We ran r²SCAN on Ag2Cr2AsS6 (C2/m) and found that its Bader partial charge averaged over Ag sites is 0.43 e, its Bader partial charge averaged over Cr sites is 1.41 e, its Bader partial charge averaged over As sites is 1.04 e and its Bader partial charge averaged over S sites is -0.79 e.
We ran r²SCAN on Al2B4N5P (R3, no. 146) and found that its mh* (harmonic average over directions) is 1.144 m_0, its Hill-averaged shear modulus GH is 138.1 GPa, its Young's modulus (Voigt–Reuss–Hill average) is 342.3 GPa, its elastic constant C11 is 525.6 GPa and its elastic constant C12 is 139.4 GPa.
We ran HSE06 on a (1 0 0)-oriented surface of GeHgSe (P21/m, no. 11) (11.8 Å slab) and found that its calculated band-gap energy is 0.00 eV.
We ran r²SCAN on CrHf5 (P4/mmm, no. 123) and found that its lowest optical phonon frequency at Γ (imaginary shown as negative) is 55.14 cm⁻¹.
When hexagonal MoN (10-10)/cubic Cu3Au (100) is calculated with r2SCAN+rVV10, the interfacial work of separation is 2.86 J/m^2, the shortest film–substrate distance is 1.88 Å and the work function of MoN minus that of Cu3Au is -0.359 eV.
We ran r²SCAN on ScMnRhPt (F-43m) and found that its magnetic moment is 1.22 Bohr magnetons per atom.
We ran r²SCAN on La6PdAu2C (P21/c) and found that its average Bader volume per La atom is 27.0 Å3, its average Bader volume per Pd atom is 31.4 Å3, its average Bader volume per Au atom is 39.6 Å3 and its average Bader volume per C atom is 18.9 Å3.
We ran r²SCAN on BiF7Sr (P21/m, no. 11) and found that its second-order elastic constant C46 is -2.6 GPa.
When Ag2GaLa4Mg (R-3m, no. 166) is calculated with PET-OMat-S (machine-learned potential) (remark: without LO-TO splitting), the highest phonon wavenumber at q = 0 (without LO–TO splitting) is 188 cm⁻¹.
We ran r2SCAN+U on BiCoO5P (P21/c, no. 14) (T = 300 K) and found that its lattice thermal conductivity κL is 2.3 W/m·K, its phonon thermal conductivity of the isotopically pure crystal is 2.3 W/m·K, its κL at 100 nm grain size is 1.7 W/m·K, its lattice thermal diffusivity is 0.99 mm²/s, its constant-volume heat capacity is 2.32 MJ/(m³ K) and its heat-capacity-weighted phonon–phonon linewidth in per cent of frequency is 2.9.
We ran r²SCAN on GePt2Sc (P63/mmc, no. 194) and found that its Ge 4p orbital occupancy per atom is 3.0 and its occupied Ge 4p band center relative to the Fermi level is -4.17 eV.
We ran r²SCAN on Au8BiGe2 (C2/m, no. 12) and found that its Bi 6s orbital occupancy per atom is 2.0, its occupied Bi 6s band center relative to the Fermi level is -11.09 eV, its Bi 6p orbital occupancy per atom is 3.2 and its occupied Bi 6p band center relative to the Fermi level is -3.50 eV.
When GaSnO2 (R-3m) is calculated with r²SCAN, the real relative permittivity (n² − k²) at 633 nm is -7.5 and the imaginary part of the dielectric function at 633 nm is 1.2.
When Al3Hf2Mo (R-3m, no. 166) is calculated with PET-OMat-S (machine-learned potential), the lowest optical phonon frequency at Γ (imaginary shown as negative) is 91.10 cm⁻¹.
We ran OFR2 on C40 vanadium disilicide (P6222, no. 180) and found that its electronic density of states near the Fermi level (within about 0.4 eV) is 0.458 states/eV per atom.
We ran r²SCAN on Ni4B3 on 4H-SiC(000-1) and found that its interface energy E_int is 1.62 J/m^2.